Computed values

When NiO₄V in #63 is calculated with DFT (r2SCAN), the unit cell volume is 263.3 Å³ and the number of atoms in the cell is 24. We ran MACE-MPA-0 (machine-learned potential) on ordered CdSn₀.₅Si₀.₅O₃ in #225 and found that its unit cell volume is 443.0 Å³ and its number of atoms in the cell is 40. We ran optB86b-vdW on Ca2BrF2 in R-3m and found that its conventional cell volume (hexagonal axes, 30 atoms) is 639.6 Å³ and its volume per atom is 21.32 Å³. We ran DFT (r2SCAN) on Cs4AgBr3 in Cmmm and found that its conventional cell volume is 804.8 Å³ and its number of formula units Z is 2. We ran DFT (LDA) on NaRhTe₂ in #166 and found that its volume of the unit cell (hexagonal axes) is 288.6 Å³ and its number of formula units Z is 3. We ran r2SCAN+rVV10 on Ca₂GeI₆ in #162 and found that its volume of the unit cell is 348.8 Å³ and its number of atoms in the cell is 9. We ran r2SCAN+U+rVV10 on Mn(HF2)F3 in C2/c and found that its volume of the conventional unit cell is 305.2 Å³ and its number of atoms in the cell is 28. When Co₂CuRhTe₆ in #162 is calculated with r2SCAN+rVV10, the unit-cell volume is 214.9 Å³ and the number of formula units Z is 1. We ran DFT (r2SCAN) on Ir₂PdPtSi₄ in #6 and found that its volume of the conventional unit cell (8 atoms) is 116.9 Å³. When HfO₆Pb₂Ru in #87 is calculated with DFT-PBEsol, the unit cell volume (Z = 2) is 257.1 Å³ and the volume per atom is 12.85 Å³. When Bi₃OTe₃ in #176 is calculated with r2SCAN+rVV10, the unit cell volume (14 atoms) is 453.7 Å³. We ran optB86b-vdW on AgAt₂H₄Li₅ in #21 and found that its unit cell volume is 376.5 Å³ and its number of atoms in the cell is 24.